{"formula": "In4ScI7", "sg": "C2/m", "xc": "r2SCAN+rVV10", "conventional cell volume (24 atoms) [Å³]": 928.8, "volume per atom [Å³]": 38.70}
{"formula": "BaNaAs", "sg": "P-62m", "xc": "r2SCAN+rVV10", "conventional cell volume [Å³]": 268.4, "number of atoms in the cell": 9}
{"formula": "Zn3O(SO4)2 (zinc oxysulfate)", "sg": "Cmcm", "xc": "r²SCAN", "conventional cell volume (Z = 4) [Å³]": 692.7, "volume per atom [Å³]": 12.37}
{"formula": "HgAu2SiS3Se", "sg": "Cm", "xc": "PBEsol+D3", "conventional cell volume [Å³]": 339.1, "number of atoms in the cell": 16}
{"formula": "GaBr2Cl", "sg": "P1", "xc": "HSE06+D3(BJ)", "conventional cell volume [Å³]": 203.7, "number of atoms in the cell": 8, "volume per atom [Å³]": 25.46}
{"formula": "AlRh2Nb", "sg": "P4/mmm", "xc": "r²SCAN", "conventional cell volume [Å³]": 57.76, "number of formula units Z": 1, "volume per atom [Å³]": 14.44}
{"formula": "PbAuSb", "sg": "P6_3mc", "xc": "r2SCAN+rVV10", "conventional cell volume [Å³]": 161.4, "number of formula units Z": 2}
{"formula": "Lu4Te3S2O2", "sg": "C2", "xc": "MACE-MPA-0 (machine-learned potential)", "conventional cell volume (22 atoms) [Å³]": 521.8, "volume per atom [Å³]": 23.72}
{"formula": "PtTiSi2", "sg": "Pmc2_1", "xc": "PET-OMat-S (machine-learned potential)", "conventional cell volume (8 atoms) [Å³]": 123.1}
{"formula": "MnO2 (manganese dioxide)", "sg": "Fd-3m", "xc": "r2SCAN+rVV10", "remark": "not the ground state", "conventional cell volume [Å³]": 511.6, "number of atoms in the cell": 48}
{"formula": "Ga2B2P3Sb", "sg": "R3m", "xc": "PET-MAD-S 1.6 (machine-learned potential)", "conventional cell volume (hexagonal axes, Z = 3) [Å³]": 418.7}
{"formula": "CoFeTa4", "sg": "I422", "xc": "r²SCAN", "conventional cell volume [Å³]": 184.9, "number of formula units Z": 2}
{"formula": "Ta3C", "sg": "R-3m", "xc": "r²SCAN", "conventional cell volume (hexagonal axes, 12 atoms) [Å³]": 180.5}
{"formula": "B2 ZnAu", "sg": "Pm-3m", "xc": "LDA", "conventional cell volume (Z = 1) [Å³]": 29.83}
{"formula": "Au2Al", "sg": "C2/m", "xc": "PET-MAD-S 1.6 (machine-learned potential)", "conventional cell volume (Z = 4) [Å³]": 206.0, "volume per atom [Å³]": 17.16}
{"formula": "MgNa2SiS4", "sg": "I-42m", "xc": "r2SCAN+D4", "conventional cell volume (Z = 2) [Å³]": 314.4}
{"formula": "InAg", "sg": "R-3m", "xc": "PBEsol", "conventional cell volume (hexagonal axes) [Å³]": 120.2, "number of atoms in the cell": 6, "volume per atom [Å³]": 20.03}
{"formula": "In8NiSc2", "sg": "P4/mmm", "xc": "r2SCAN+rVV10", "conventional cell volume (11 atoms) [Å³]": 235.0}
{"formula": "LiCdCrF6", "sg": "P-31c", "xc": "PBE+U", "conventional cell volume (Z = 2) [Å³]": 227.0, "volume per atom [Å³]": 12.61}
{"formula": "OsAlAcO6", "sg": "P312", "xc": "r²SCAN", "conventional cell volume (9 atoms) [Å³]": 120.1}
{"formula": "AlGeS", "sg": "R-3m", "xc": "r2SCAN+D4", "conventional cell volume (hexagonal axes, 18 atoms) [Å³]": 399.1}
{"formula": "Hg7CaTl24Br40", "sg": "I-4m2", "xc": "HSEsol", "conventional cell volume [Å³]": 4581, "number of formula units Z": 2, "volume per atom [Å³]": 31.81}
{"formula": "FeMnSrAs2", "sg": "P-3m1", "xc": "r²SCAN", "conventional cell volume [Å³]": 220.9, "number of formula units Z": 2, "volume per atom [Å³]": 22.09}
{"formula": "Al3NP2", "sg": "P3m1", "xc": "SevenNet-0 (machine-learned potential)", "conventional cell volume [Å³]": 102.2, "number of formula units Z": 1}